| Formula | Space group | Theory | Result |
|---|---|---|---|
| BaAu2S2 | I41/amd | r2SCAN+rVV10 shifted to the HSE06 gap | refractive index in the long-wavelength limit 2.45; high-frequency dielectric constant 6.00; index of refraction n for 589 nm light 2.62; birefringence in the long-wavelength limit 0.067; Δn(589 nm) 0.093; direct-transition absorption onset at α = 1 × 10⁴ cm⁻¹ 2.54 eV |
| C₁₆H₁₀N₄O₂ | P1̄, #2 | r2SCAN+rVV10 shifted to the HSE06 gap | refractive index in the long-wavelength limit 1.87; high-frequency dielectric constant 3.49; index of refraction n for 589 nm light 1.94; birefringence in the long-wavelength limit 0.315; Δn(589 nm) 0.367; Abbe number 16 |
| barium calcium manganese telluride BaCaMnTe₃ | Cmcm, #63 | r2SCAN+rVV10 shifted to the HSE06 gap | refractive index in the long-wavelength limit 2.54; high-frequency dielectric constant 6.46; index of refraction n for 589 nm light 2.82; birefringence in the long-wavelength limit 0.043; Δn(589 nm) 0.116; direct-transition absorption onset at α = 1 × 10⁴ cm⁻¹ 2.56 eV |
| barium protactinium phosphide Ba₂PaP₃ | C2/m, #12 | r2SCAN+rVV10 shifted to the HSE06 gap | refractive index in the long-wavelength limit 3.24; high-frequency dielectric constant 10.5; index of refraction n for 589 nm light 3.74; birefringence in the long-wavelength limit 0.123; Δn(589 nm) 0.397; direct-transition absorption onset at α = 1 × 10⁴ cm⁻¹ 1.33 eV |
| Rb2CuFe(CN)6 | I4/mmm | r2SCAN shifted to the HSE06 gap | refractive index in the long-wavelength limit 1.69; high-frequency dielectric constant 2.84; index of refraction n for 589 nm light 1.71; birefringence in the long-wavelength limit 0.036; Δn(589 nm) 0.039; Abbe number 45 |
| rubidium barium uranium oxide Rb₂Ba₂UO₆ | C2/m, #12 | r2SCAN shifted to the HSE06 gap | refractive index in the long-wavelength limit 1.76; high-frequency dielectric constant 3.11; index of refraction n for 589 nm light 1.80; birefringence in the long-wavelength limit 0.089; Δn(589 nm) 0.097; Abbe number 34 |
| francium gold bromide Fr₂AuBr | R3̄m, #166 | r2SCAN+rVV10 shifted to the HSE06 gap | refractive index in the long-wavelength limit 1.91; high-frequency dielectric constant 3.64; index of refraction n for 589 nm light 2.00; birefringence in the long-wavelength limit 0.002; Δn(589 nm) 0.007; Abbe number 12 |
| copper cobalt vanadium oxide CuCoV₄O₁₂ | P1, #1 | r2SCAN+U shifted to the HSE06 gap | refractive index in the long-wavelength limit 2.13; high-frequency dielectric constant 4.52; index of refraction n for 589 nm light 2.22; birefringence in the long-wavelength limit 0.161; Δn(589 nm) 0.183; direct-transition absorption onset at α = 1 × 10⁴ cm⁻¹ 2.98 eV |
| C4H18N2O9P2Zn | P-1 | r2SCAN+rVV10 shifted to the HSE06 gap | refractive index in the long-wavelength limit 1.55; high-frequency dielectric constant 2.39; index of refraction n for 589 nm light 1.56; birefringence in the long-wavelength limit 0.021; Δn(589 nm) 0.022; Abbe number 81 |
| KNpBr6 | C2/m | r2SCAN+rVV10 shifted to the HSE06 gap | refractive index in the long-wavelength limit 2.01; high-frequency dielectric constant 4.03; index of refraction n for 589 nm light 2.23; birefringence in the long-wavelength limit 0.051; Δn(589 nm) 0.066; direct-transition absorption onset at α = 1 × 10⁴ cm⁻¹ 2.23 eV |
| Co₂ZnSbO₆ | P1, #1 | r2SCAN+U shifted to the HSE06 gap | refractive index in the long-wavelength limit 2.13; high-frequency dielectric constant 4.56; index of refraction n for 589 nm light 2.23; birefringence in the long-wavelength limit 0.288; Δn(589 nm) 0.372; Abbe number 13 |
| Tl2ScInO6 | R3 | r2SCAN shifted to the HSE06 gap | refractive index in the long-wavelength limit 2.26; high-frequency dielectric constant 5.11; index of refraction n for 589 nm light 2.43; birefringence in the long-wavelength limit 0.121; Δn(589 nm) 0.138; direct-transition absorption onset at α = 1 × 10⁴ cm⁻¹ 2.46 eV |
| francium potassium iodide FrK₅I₆ | C2/m, #12 | r2SCAN shifted to the HSE06 gap + spin-orbit coupling | refractive index in the long-wavelength limit 1.73; high-frequency dielectric constant 2.98; index of refraction n for 589 nm light 1.77; birefringence in the long-wavelength limit 0.001; Δn(589 nm) 0.001; Abbe number 26 |
| cesium rubidium palladium chloride CsRb₂PdCl₅ | P4/mbm, #127 | r2SCAN+rVV10 shifted to the HSE06 gap | refractive index in the long-wavelength limit 1.72; high-frequency dielectric constant 2.97; index of refraction n for 589 nm light 1.76; birefringence in the long-wavelength limit 0.071; Δn(589 nm) 0.083; Abbe number 25 |
| UTl₂OF₅ | I4mm, #107 | r2SCAN+rVV10 shifted to the HSE06 gap | refractive index in the long-wavelength limit 1.76; high-frequency dielectric constant 3.09; index of refraction n for 589 nm light 1.78; birefringence in the long-wavelength limit 0.062; Δn(589 nm) 0.065; Abbe number 43 |
| lithium platinum rhodium oxide Li₄PtRhO₆ | C2, #5 | r2SCAN shifted to the HSE06 gap | refractive index in the long-wavelength limit 2.54; high-frequency dielectric constant 6.44; index of refraction n for 589 nm light 2.27; birefringence in the long-wavelength limit 0.471; Δn(589 nm) 0.613; direct-transition absorption onset at α = 1 × 10⁴ cm⁻¹ 1.65 eV |